Simulation summary

Task: estimate the r2SCAN+U result for CuCo2(AsO4)2 (space group P-1, no. 2).
Answer: average phonon frequency of the Cu atoms 207 cm-1, average phonon frequency of the Co atoms 201 cm-1, average phonon frequency of the As atoms 327 cm-1 and average phonon frequency of the O atoms 471 cm-1

Q: What does r2SCAN+rVV10 give for BaAs (space group P-62m)?
A: The average phonon frequency of the Ba atoms is 87 cm-1 and the average phonon frequency of the As atoms is 124 cm-1.

Task: estimate the r²SCAN result for Hf2Al (space group I4/mcm, no. 140).
Answer: average phonon frequency of the Hf atoms 103 cm-1 and average phonon frequency of the Al atoms 298 cm-1

Task: estimate the r²SCAN result for Ti3SnO8 (space group P2, no. 3).
Answer: average phonon frequency of the Ti atoms 303 cm-1, average phonon frequency of the Sn atoms 204 cm-1 and average phonon frequency of the O atoms 450 cm-1

Q: What does r²SCAN give for LiYSeS (space group R3m, no. 160)?
A: The average phonon frequency of the Li atoms is 185 cm-1, the average phonon frequency of the Y atoms is 147 cm-1, the average phonon frequency of the Se atoms is 137 cm-1 and the average phonon frequency of the S atoms is 217 cm-1.

Task: estimate the r²SCAN result for BaCr2S4 (space group Pmmn, no. 59).
Answer: average phonon frequency of the Ba atoms 87 cm-1, average phonon frequency of the Cr atoms 232 cm-1 and average phonon frequency of the S atoms 251 cm-1

Q: What does r²SCAN give for uranyl chloride (UO2Cl2) (space group Pnma, no. 62)?
A: The average phonon frequency of the U atoms is 132 cm-1, the average phonon frequency of the O atoms is 413 cm-1 and the average phonon frequency of the Cl atoms is 172 cm-1.

Task: estimate the r2SCAN+rVV10 result for HgZnTe2 (space group I-42d, no. 122).
Answer: average phonon frequency of the Hg atoms 60 cm-1, average phonon frequency of the Zn atoms 137 cm-1 and average phonon frequency of the Te atoms 114 cm-1

Q: What does r2SCAN+U give for FePdO4 (space group I4_1md, no. 109)?
A: The average phonon frequency of the Fe atoms is 267 cm-1, the average phonon frequency of the Pd atoms is 254 cm-1 and the average phonon frequency of the O atoms is 428 cm-1.

Q: What does r2SCAN+rVV10 give for BaSr2S3 (space group Immm, no. 71)?
A: The average phonon frequency of the Ba atoms is 97 cm-1, the average phonon frequency of the Sr atoms is 116 cm-1 and the average phonon frequency of the S atoms is 193 cm-1.

Q: What does r²SCAN give for CaIrO4 (space group P21)?
A: The average phonon frequency of the Ca atoms is 206 cm-1, the average phonon frequency of the Ir atoms is 193 cm-1 and the average phonon frequency of the O atoms is 437 cm-1.

Q: What does r2SCAN+U give for BiFeSbO6 (space group P-3, no. 147)?
A: The average phonon frequency is 350 cm-1, the TD derived from the average phonon frequency is 671 K, the width of the largest phonon bandgap is 10 cm-1, the ZPVE is 65.0 meV atom⁻¹ and the specific heat at constant volume at 298 K is 0.359 J g⁻¹ K⁻¹.

Q: What does r2SCAN+U give for Fe2ZrO5 (space group Cmcm, no. 63)?
A: The average phonon frequency of the Fe atoms is 247 cm-1, the average phonon frequency of the Zr atoms is 233 cm-1 and the average phonon frequency of the O atoms is 426 cm-1.

Task: estimate the r2SCAN+rVV10 result for NbSe2Br2 (space group C2/m, no. 12).
Answer: average phonon frequency of the Nb atoms 218 cm-1, average phonon frequency of the Se atoms 165 cm-1 and average phonon frequency of the Br atoms 125 cm-1

Task: estimate the r2SCAN+rVV10 result for Sn2Sb2Te5 (space group P-3m1, no. 164).
Answer: average phonon frequency of the Sn atoms 78 cm-1, average phonon frequency of the Sb atoms 84 cm-1 and average phonon frequency of the Te atoms 88 cm-1

Task: estimate the r²SCAN result for Ca3Si9B36C (space group R3m, no. 160).
Answer: average phonon frequency of the Ca atoms 201 cm-1, average phonon frequency of the Si atoms 383 cm-1, average phonon frequency of the B atoms 698 cm-1 and average phonon frequency of the C atoms 773 cm-1

Task: estimate the r²SCAN result for marcasite-type nickel diantimonide.
Answer: average phonon frequency of the Ni atoms 200 cm-1 and average phonon frequency of the Sb atoms 125 cm-1

Q: What does r2SCAN+rVV10 give for GaCl2 (space group Pnna)?
A: The average phonon frequency of the Ga atoms is 125 cm-1 and the average phonon frequency of the Cl atoms is 162 cm-1.

Task: estimate the r²SCAN result for CuAuS4 (space group P2/c).
Answer: average phonon frequency of the Cu atoms 120 cm-1, average phonon frequency of the Au atoms 107 cm-1 and average phonon frequency of the S atoms 267 cm-1

Q: What does r²SCAN give for A15 trichromium silicide?
A: The average phonon frequency of the Cr atoms is 265 cm-1 and the average phonon frequency of the Si atoms is 353 cm-1.

Q: What does r²SCAN give for La3Re2O10 (space group C2/m, no. 12)?
A: The average phonon frequency of the La atoms is 123 cm-1, the average phonon frequency of the Re atoms is 207 cm-1 and the average phonon frequency of the O atoms is 427 cm-1.

Q: What does r²SCAN give for La3BiO7 (space group Cmcm)?
A: The average phonon frequency of the La atoms is 133 cm-1, the average phonon frequency of the Bi atoms is 159 cm-1 and the average phonon frequency of the O atoms is 356 cm-1.

Task: estimate the r²SCAN result for Ni4Ge3Si (space group P2_1/m, no. 11).
Answer: average phonon frequency of the Ni atoms 196 cm-1, average phonon frequency of the Ge atoms 182 cm-1 and average phonon frequency of the Si atoms 296 cm-1

Task: estimate the r²SCAN result for Ba3SrSn2 (space group Ibam, no. 72).
Answer: average phonon frequency of the Ba atoms 64 cm-1, average phonon frequency of the Sr atoms 99 cm-1 and average phonon frequency of the Sn atoms 81 cm-1